DFT results

We ran r2SCAN on Ba$_{3}$WO$_{6}$ (tribarium tungstate) (space group Fm$\bar{3}$m) and found that its magnetic moment is 0.00 μB per formula unit.
We ran HSE06+D3 on perovskite KNiF3 (space group Pm-3m) (remark: in its own antiferromagnetic order) and found that its magnetic moment is 0.00 μB per formula unit.
When TiV$_{2}$N (titanium vanadium nitride) (space group P4/nmm) is calculated with r2SCAN, the magnetic moment is 0.00 μB per formula unit.
When Fe$_{5}$Si$_{2}$Ge (space group I4/mmm) is calculated with PBEsol (remark: another spin order may be lower), the magnetic moment is 3.86 μB per formula unit.